- VFeCoSn (space group F4̄3m): DFT-PBEsol net moment per formula unit 1.99 μB
- Ta₃N₄ (space group I4̄m2): r2SCAN+rVV10 net moment per formula unit 0.00 μB
- NaSr15Co8Nb8O48 (space group F-43m): r2SCAN+U net moment per formula unit 0.00 μB
- CeCr₂Al₂₀ (space group Fd3̄m): DFT (r2SCAN) net moment per formula unit 3.03 μB